[DFT-r2SCAN] Ag-Au-Zn compound AgAu2Zn2 [P4/mbm, #127]: modulus of rigidity (G) = 29.5 GPa, Young's modulus (Y) = 81.7 GPa, Poisson ratio = 0.39, calculated density = 12.8 g/cm3, bulk modulus (K) = 119 GPa, Ranganathan–Ostoja-Starzewski anisotropy index = 0.88
[r2SCAN+rVV10] CrPTeS3 [C2/m]: Cr rms displacement from equilibrium along a, ⟨u_a²⟩^(1/2), at 298 K = 0.089 angstrom, rms vibrational amplitude of Cr in the b direction at 298 K = 0.095 angstrom, r.m.s. amplitude of thermal vibration of Cr along the c-axis at T = 298 K = 0.123 angstrom, P rms displacement from equilibrium along a, ⟨u_a²⟩^(1/2), at 298 K = 0.088 angstrom, rms vibrational amplitude of P in the b direction at 298 K = 0.102 angstrom, r.m.s. amplitude of thermal vibration of P along the c-axis at T = 298 K = 0.121 angstrom
[r2SCAN with HSE06 band edges] Li5La5Si4N12 [P-4b2, #117], missing Li atom, crystallographic site 8i, (x, y, z) = (0.12, 0.29, 0.14) (remark: further charges may be stable): zero-phonon line for electron capture in charge state 0 = 2.98 eV, relaxation energy for electron capture in charge state 0 = 0.62 eV, avg. phonon energy (e⁻ capture at q = 0) = 60 meV, Huang–Rhys factor (lower bound) for electron capture in the 0 charge state = 10.3, classical electron capture barrier ΔE_b (initial charge 0) = 2.22 eV, luminescence peak if a centre of charge 0 captures an electron radiatively = 2.35 eV
[r2SCAN+rVV10] I41/amd YSi2(001) on Pnma CaSnO3(010): shortest nearest-neighbor distance across the interface = 1.72 angstrom, interfacial dipole energy = 1.25 eV